Simulation summary

| Compound | Symmetry | Method | Result |
|---|---|---|---|
| hexagonal YScCS | P6_3mc | HSE06 | unit cell volume 137.1 Å³; number of atoms in the cell 8 |
| monoclinic LiVF6 | C2/m | r²SCAN+D3(BJ) | unit cell volume 196.3 Å³; number of formula units Z 2 |
| trigonal TiSnSi2O8 | P3m1 | MACE-MPA-0 (machine-learned potential) | unit cell volume 262.0 Å³; number of atoms in the cell 12 |
| Sr5AgO6 | C2/m | r2SCAN | unit cell volume 396.2 Å³; number of formula units Z 2; volume per atom 16.51 Å³ |
| hexagonal magnesium nitride | P6_3/mmc | SevenNet-0 (machine-learned potential) | unit cell volume (10 atoms) 128.9 Å³; volume per atom 12.89 Å³ |
| orthorhombic Hf5Rh2In4 | Pbam | r2SCAN | unit cell volume (22 atoms) 441.3 Å³ |
| FeCu4Se3S | Cm | PBEsol | unit cell volume 324.5 Å³; number of formula units Z 2 |
| tetragonal Ca2La2Ir | P4/mmm | PET-OMat-S (machine-learned potential) | unit cell volume (5 atoms) 186.7 Å³; volume per atom 37.35 Å³ |
| monoclinic MgGa4O7 | C2/c | r2SCAN | unit cell volume 589.0 Å³; number of atoms in the cell 48; volume per atom 12.27 Å³ |
| cubic Zn7Al | Fm-3m | r²SCAN+SOC | unit cell volume (Z = 4) 467.2 Å³; volume per atom 14.60 Å³ |
| orthorhombic VW2MnB4 | Pmm2 | r2SCAN | unit cell volume 76.96 Å³; number of atoms in the cell 8 |
| monoclinic Tl2PuTe3 | C2/m | r²SCAN+rVV10 | unit cell volume (Z = 4) 843.6 Å³; volume per atom 35.15 Å³ |
| trigonal HfTi2CN2 | P3m1 | PET-MAD-S 1.6 (machine-learned potential) | unit cell volume 63.08 Å³; number of atoms in the cell 6 |
| TiCuAl | P4/nmm | r2SCAN | unit cell volume (Z = 2) 86.67 Å³ |
| monoclinic Cu3AlO6 | C2/m | r2SCAN | unit cell volume (Z = 2) 194.0 Å³; volume per atom 9.700 Å³ |
| triclinic C10H15N3O8 | P1 | vdW-DF2 | unit cell volume (Z = 1) 321.1 Å³ |
| monoclinic MnAu3Cu | C2/c | PBEsol | unit cell volume (20 atoms) 306.4 Å³ |
| trigonal InGe2Te3 | P-3m1 | PET-MAD-S 1.6 (machine-learned potential) | unit cell volume (Z = 1) 167.0 Å³ |
| rhombohedral Te3MoO12 | R-3 | PBE | unit cell volume (hexagonal axes, Z = 3) 612.0 Å³ |
| LiMo2S4F | R-3m | r²SCAN+rVV10 | unit cell volume (hexagonal axes) 776.6 Å³; number of atoms in the cell 48; volume per atom 16.18 Å³ |
| orthorhombic ZnCdTe2 | Pmc2_1 | PET-OMat-S (machine-learned potential) | unit cell volume 262.4 Å³; number of atoms in the cell 8 |
| SrZn3 | R-3m | r²SCAN+SOC | unit cell volume (hexagonal axes) 270.2 Å³; number of formula units Z 3 |
| Lu4Sc2IrO12 | P1 | HSE06 | unit cell volume (Z = 1) 234.4 Å³ |
| tetragonal LaMoN2 | P4/mmm | LDA | unit cell volume (Z = 1) 54.83 Å³ |